DFT results

- Cu2MgV2O8 (#14): HSE highest Cu on-site moment magnitude within atom-centered spheres 0.75 μB
- MnP-type VS, +1.5% [001]/[100] shear strain: GGA-PBEsol lowest optical phonon frequency at Γ (imaginary shown as negative) 131.4 cm^-1
- CoPt2Ni, (100)-oriented film, approximately 9 Å in thickness, {110}-oriented in the parent tetragonal frame, tin in place of the outermost platinum: GGA-PBEsol net spin moment 0.54 Bohr magnetons per atom
- CsInBiH (#156), under biaxial strain of +2% in the (0001) plane, other dimensions fixed: HSE median of the energy distribution of optical transitions 3.069 eV, energy relative to the unstrained structure 4.724 meV/atom, mean in-plane normal stress in the tension-positive convention 1.219 GPa
- NiPd5P (#123), double counting: fixed, bands: pbesol, kelvin: 600: PBEsol+DMFT at 600 K with a fixed double counting smaller of the magnetic-ion shares of the valence and conduction band edge states in DMFT, taken as 0 when no gap exists or a wide band sets it 0.00 %
- Er2Fe2Si2C (#12): r²SCAN Er 5d PDOS at EF (states/eV/Er atom) 0.32, Fe 3d PDOS at EF (states/eV/Fe atom) 0.57, Si 3p PDOS at EF (states/eV/Si atom) 0.14, C 2p PDOS at EF (states/eV/C atom) 0.094
- WMo2PtN (#123): r²SCAN real part of the dielectric constant at a wavelength of 633 nm -2.6, imaginary part of the dielectric constant at a wavelength of 633 nm 19
- Zr2MnFe3 (#166): PBEsol+DMFT at 600 K with a fixed double counting smaller of the magnetic-ion shares of the valence and conduction band edge states in DMFT, taken as 0 when no gap exists or a wide band sets it 0.00 %, DMFT lasting moment m averaged over the Mn sites 1.77 μB
- BaNd2NiO5 (#71), T = 300 K: r2SCAN+U 50% quantile of the κL-weighted phonon frequency distribution for a 100 nm grain size 91 cm^-1, 90% quantile of the κL-weighted phonon frequency distribution for a 100 nm grain size 307 cm^-1
- amorphous La40O60, vacant O site, mean value for the sites sampled: HSE (remark: this method failed its lab check; a learned potential made the glass) transition level ε(+2/+1) measured from the VBM 3.59 eV, transition level ε(+2/+1) measured down from the CBM 1.16 eV, transition level ε(+1/0) measured from the VBM 4.07 eV, donor ionization energy (+1/0) 0.69 eV, acceptor ionization energy (0/-1) 4.15 eV
- In5GaTe8 (I-4), at 0.5 GPa: GGA-PBEsol volume per atom 31.0 A^3/atom
- AcRhSiN (#129): r²SCAN 450 nm reflectance 30 %, 550 nm reflectance 27 %, 633 nm reflectance 23 %, 650 nm reflectance 23 %
- V2Sn3S2Se8 (#156): rev-vdW-DF2 D(E) averaged from about 0.4 eV below to about 0.4 eV above EF 0.454 states/eV per atom, spin polarisation near the Fermi level 67.60 %, maximum site-projected spin moment 1.334 μB
- MnPdCuAu (#119): r²SCAN closest Mn–Au contact distance 2.72 Å, closest Mn–Pd contact distance 2.72 Å, closest Pd–Cu contact distance 2.72 Å
- CsCl-type ErMg(100)/tetragonal SrMoO4(001): r2SCAN+rVV10 with HSE06 band edges (remark: this method failed a lab check: a barrier's change between two metals on one substrate; 4f levels left out) Schottky barrier height for electrons 0.57 eV, Schottky barrier height for holes 4.61 eV
- Sr3ZnNb2O9 (#164): r2SCAN shifted to the HSE06 gap direct-transition absorption onset at α = 1 × 10⁴ cm⁻¹ 4.67 eV, computed E_onset − Eg 0.32 eV, direct-transition absorption onset at α = 10 × 10⁴ cm⁻¹ 4.92 eV, optical absorption coefficient for vertical transitions at a wavelength of 589 nm 0.00 per μm, photovoltaic efficiency limit of a 0.5 μm film from direct optical transitions 0.0 %